First-principles data

According to DFT (r2SCAN), the ZnO(101̄0)/MgGa₂ interface has an interface energy E_int of -1.06 J/m^2.